Simulation summary

| compound | symmetry | method | result |
|---|---|---|---|
| zinc-blende aluminum arsenide | F-43m | DFT-PBE | unit cell volume 188.1 Å³; number of atoms in the cell 8 |
| La3 Sb1 Se6 | Pm | r2SCAN+D4 | unit cell volume (20 atoms) 687.4 Å³ |
| ferroelectric LiTaO3 | R3c | DFT-PBE | cell volume (hexagonal axes) 325.3 Å³; number of formula units Z 6; volume per atom 10.84 Å³ |
| silver niobium oxide (AgNbO3) | R3c | DFT-PBEsol | unit cell volume (hexagonal axes) 360.9 Å³; number of formula units Z 6 |
| Ca2 Ge6 Pd1 Pt1 | Amm2 | HSEsol | cell volume V (Z = 2) 385.9 Å³ |
| B4 Be2 C2 Ti3 | P-3m1 | DFT-r2SCAN | unit cell volume (Z = 1) 92.07 Å³ |
| Zn4Al | R-3m | DFT-PBEsol | cell volume V (hexagonal axes) 219.1 Å³; number of atoms in the cell 15; volume per atom 14.60 Å³ |
| O8 Pb2 Sr1 V2 | R-3m | DFT-r2SCAN | volume of the unit cell (hexagonal axes) 560.8 Å³; number of formula units Z 3; volume per atom 14.38 Å³ |
| Ge2 Te3 | P-31m | vdW-DF-cx | unit cell volume 286.2 Å³; number of atoms in the cell 10; volume per atom 28.62 Å³ |
| Al2 Fe3 Si4 | Cmcm | PBE+D3 | volume of the unit cell (Z = 4) 435.6 Å³ |
| La8SiGe7 | Cm | DFT-r2SCAN | unit cell volume (32 atoms) 862.5 Å³; volume per atom 26.95 Å³ |
| ZrSnS4 | P2/m | PBE+D3(BJ) | conventional cell volume 133.6 Å³; number of atoms in the cell 6 |